We ran G0W0@r2SCAN on trigonal Bi4As2S3 (P-3m1, trigonal) (start: r²SCAN) and found that its least direct gap by G0W0 from r2SCAN is 0.91 eV and its excess of the least direct gap over the band gap by G0W0 from r2SCAN is 0.03 eV.